Computed values

With HSE06 with spin–orbit coupling, we obtain for n-type carriers in orthorhombic ZnPt3O6 [Cmmm, orthorhombic] a S at carrier concentration 1e+18 cm⁻³ and T = 900 K of -350 μV K⁻¹, a S at carrier concentration 1e+19 cm⁻³ and T = 900 K of -561 μV K⁻¹, a S at carrier concentration 1e+20 cm⁻³ and T = 900 K of -374 μV K⁻¹ and a S at carrier concentration 1e+21 cm⁻³ and T = 900 K of -200 μV K⁻¹.
With r2SCAN+rVV10, we obtain for glassy Sn0.62Ga0.26W0.12O1.99 (remark: a learned potential made the glass) a vibrational specific heat (harmonic, T = 100 K) of 0.158 kJ/(kg K), a vibrational specific heat (harmonic, T = 150 K) of 0.236 kJ/(kg K), a vibrational specific heat (harmonic, T = 200 K) of 0.298 kJ/(kg K), a vibrational specific heat (harmonic, T = 250 K) of 0.345 kJ/(kg K), a vibrational specific heat (harmonic, T = 300 K) of 0.380 kJ/(kg K) and a vibrational specific heat (harmonic, T = 400 K) of 0.426 kJ/(kg K).
With HSEsol, we obtain for monoclinic Cu2ZnSnSeTe3 [Cm, monoclinic] (ε_biax = +2% in the (001) plane) an elastic strain energy of 4.537 meV per atom and a ⟨σ_∥⟩ (tension positive) of 1.344 GPa.
Calculations on trigonal Zr2PdPt3Al2 [P3m1, trigonal] with EAM (force field) (remark: doubtful: it relaxed to a cell whose proportions differ from the given one's by over 8%; without LO-TO splitting) yield a top zone-centre optical mode of 257 cm-1.
Calculations on trigonal chromium heminitride [P-31m, trigonal] (temp. 600 K) with r²SCAN yield a phonon thermal conductivity (κ_ph) of 12 W/(m·K), a monoisotopic lattice thermal conductivity of 12 W/(m·K), a lattice thermal conductivity κ_L for 100 nm grains of 8.7 W/(m·K), a lattice thermal diffusivity of 3.1 mm²/s, a volumetric specific heat at constant volume of 3.78 MJ/(m³ K) and a heat-capacity-weighted anharmonic phonon linewidth as a percentage of frequency of 1.2.
With HSE06, we obtain for tetragonal KAgCoBr4 [I-4, tetragonal] a computed direct band gap of 3.57 eV.
Calculations on rhombohedral germanium triphosphide [R-3m, rhombohedral] with r²SCAN yield a ħΩ_p of 4.3 eV, an rms electron speed at E_F of 0.81 ×10⁶ m/s, a total DOS at the Fermi level (both spins) of 0.20 per eV per atom, a λ_e-ph of 0.39, a transport electron-phonon coupling constant of 0.37 and an energy below which phonons contribute 50% of the transport coupling constant λ_tr of 17 meV.
Calculations on holes in hexagonal CaAuSb [P63/mmc, hexagonal] with r2SCAN with spin–orbit coupling (remark: The undoped crystal's own electrons and holes change the coefficient by 10 μV/K or more up to 10²⁰ per cm³ at 300 K, up to 10²⁰ at 600 K and up to 10²⁰ at 900 K, and the second set's often at heavier doping and lower temperature too. Those values, of which some even have their sign reversed, hang on the overlap, and on giving electrons and holes the same relaxation time. r2SCAN can close a real gap) yield a S at carrier concentration 1e+18 cm⁻³ and T = 900 K of -13 μV K⁻¹, a S at carrier concentration 1e+19 cm⁻³ and T = 900 K of -10 μV K⁻¹, a S at carrier concentration 1e+20 cm⁻³ and T = 900 K of 10 μV K⁻¹ and a S at carrier concentration 1e+21 cm⁻³ and T = 900 K of 41 μV K⁻¹.
Calculations on triclinic MgCr2F12 [P-1, triclinic] with r2SCAN+U+rVV10 yield a single-crystal elastic constant C44 of 19.9 GPa, a single-crystal elastic constant C55 of 22.0 GPa, a single-crystal elastic constant C66 of 21.4 GPa, a single-crystal elastic constant C14 of -4.3 GPa, a single-crystal elastic constant C15 of -3.7 GPa and a single-crystal elastic constant C16 of -0.8 GPa.
With r2SCAN+U, we obtain for triclinic Ni2Mn3Sb(PO4)6 [P1, triclinic] an average Ni Bader charge of 1.46 e, an average Mn Bader charge of 1.98 e, an average Sb Bader charge of 3.25 e, an average P Bader charge of 3.90 e and an average O Bader charge of -1.48 e.
With r²SCAN, we obtain for HfTi4Fe5 [P4/mmm] a plasma energy of 3.35 eV, a v_F,rms of 5.55 ×10⁵ m/s, a bulk resistivity × electron mean free path of 25.2 ×10⁻¹⁶ Ω m², a ħω_p,min of 3.25 eV, a plasma frequency along the direction where it is highest of 3.40 eV and a resistivity × MFP along the best axis of 24.7 ×10⁻¹⁶ Ω m².
With r2SCAN with spin–orbit coupling, we obtain for triclinic YPSe3S [P-1, triclinic] an intrinsic electrical conductivity divided by the relaxation time at 900 K of 0.00016 ×10¹⁸ per Ω m s.
With r²SCAN, we obtain for orthorhombic Ca5Zr3F22 [P21212, orthorhombic] (temp. 300 K) a phonon frequency at 50% of cumulative κ_lat (grain size 100 nm) of 52 cm-1 and a phonon frequency at 90% of cumulative κ_lat (grain size 100 nm) of 202 cm-1.
With r²SCAN, we obtain for infinite-layer SrCuO2 [P4/mmm, tetragonal] a dω_max/dP of 7.3 cm-1/GPa, a mode Grüneisen parameter of the highest-frequency phonon of 1.68, a smallest Gruneisen parameter of phonon modes at 50 cm-1 and above of 1.39 and a bulk modulus (K) of 118 GPa.
Calculations on tetragonal LaRuRh2B [P4/mmm, tetragonal] with r²SCAN yield a single-crystal elastic constant C11 of 328 GPa, a single-crystal elastic constant C12 of 100 GPa, a single-crystal elastic constant C13 of 108 GPa, a single-crystal elastic constant C33 of 334 GPa, a single-crystal elastic constant C44 of 72.7 GPa and a single-crystal elastic constant C66 of 49.3 GPa.
Calculations on Fe on Mo's site in Ag2Mo2O7 [P-1] (site 2i at 0.33 0.32 0.75, in equilibrium with the phases into which the crystal would decompose) with r2SCAN with HSE06 band edges yield a midgap formation energy of 2.07 eV.
With r²SCAN, we obtain for monoclinic Li2Ag2ZnF6 [C2/m, monoclinic] a computed direct band gap of 2.46 eV.
Calculations on trigonal La3NiAl2O9 [P-3m1, trigonal] with r2SCAN+U yield a 3p orbital population per Al atom (occupied states) of 0.6, a centre of gravity of the occupied Al 3p states with respect to the Fermi energy of -4.83 eV, a 2p orbital population per O atom (occupied states) of 5.0 and a centre of gravity of the occupied O 2p states with respect to the Fermi energy of -3.05 eV.
Calculations on the crystalline PtTa/a-Al2O3 interface with r²SCAN (remark: a learned potential made the glass) yield a vacuum work function of the electrode cleaved from the insulator of 4.525 eV and an unrelaxed work of separation of 3.518 J/m².
Calculations on monoclinic Al2TiBr8 [C2/c, monoclinic] with r2SCAN+U+rVV10 yield a first-order pressure coefficient of the electronic gap of -68.0 meV/GPa, a computed dE_g/d ln V of 0.78 eV, a computed dE_g^dir/d ln V of 0.55 eV, a slope of ln(magnetic moment) vs. ln(volume) of 0.00 and a bulk modulus B of 11.5 GPa.
With r²SCAN, we obtain for tetragonal Y2NbNi9 [P4/mmm, tetragonal] an unscreened Drude plasma frequency ħω_p of 3.15 eV, a position of the lowest plasmon resonance of 14.59 eV, a total solar absorptance of an opaque surface of 41 %, a daylight transmission at 10 nm thickness of 12 %, a width of the hyperbolic region of 0.00 eV and an interband ε_2 averaged over 800–2500 nm of 23.
With r2SCAN+rVV10, we obtain for C15H10Br2O [P-1] a computed energy gap of 3.99 eV.
With r2SCAN+rVV10, we obtain for amorphous Al76La16Ti8 oxide (remark: a learned potential made the glass; this method failed its lab check; its conductivities tend to be low) a κ_AF(300 K) of 1.14 W/(m·K) and a thermal diffusivity (300 K) of 0.481 mm²/s.
Calculations on monoclinic Tl2InGaTe4 [C2/c, monoclinic] with r2SCAN+rVV10 yield a ΔE_f of -0.41 eV per atom.
Calculations on monoclinic Bi4V2O11 [C2, monoclinic] with r²SCAN yield a mean Bi Bader volume of 18.2 Å3, a mean V Bader volume of 7.1 Å3 and a mean O Bader volume of 13.4 Å3.
With HSE06 with spin–orbit coupling, we obtain for the InGaP (In fraction 0.1875)/GaAsP (P fraction 0.4375) heterojunction on GaAs(001) a conduction band step from In0.1875Ga0.8125P to GaAs0.5625P0.4375 of 0.055 eV, a valence band step from GaAs0.5625P0.4375 to In0.1875Ga0.8125P of -0.231 eV, a computed bandgap of In0.1875Ga0.8125P of 1.849 eV and a computed bandgap of GaAs0.5625P0.4375 of 1.672 eV.
With r2SCAN shifted to the HSE06 gap, we obtain for CaBPO5 [P3121] an ordinary index n_o at 589 nm (E ⊥ c) of 1.66 and a refractive index n_c at 589 nm of 1.67.
With PBEsol, we obtain for rhombohedral Mg2Sc2Cu3 [R-3m, rhombohedral] an elastic constant C33 of 114.9 GPa, an elastic constant C44 of 30.35 GPa, a Poisson's ratio ν_H in the Hill approximation of 0.319, a longitudinal wave velocity of the polycrystalline aggregate of 4.934 km s⁻¹, a polycrystalline shear wave velocity of 2.544 km s⁻¹ and a Debye temperature derived from elastic moduli of 327.3 K.
Calculations on NdSF [P4/nmm] with r²SCAN yield a minimum neodymium–fluorine bond distance d_min of 2.53 Å and a minimum neodymium–sulfur bond distance d_min of 2.92 Å.
With r2SCANh, we obtain for La2Te2S [Cmc21] a net magnetic moment μ of 0.00 μB per atom.
With PBEsol, we obtain for neutral La_Al (4-fold site) in tetragonal La2Pt4Al3Sn [P-4m2, tetragonal] (supercell of 30 atoms) a DOS within ~0.4 eV of E_F of 0.587 states/eV per atom.
With DD-RSH-CAM, we obtain for tetragonal NaLiWO4 [I-4, tetragonal] (lattice parameters set to NaLiCrO4 values) a computed minimum direct energy gap of 9.514 eV.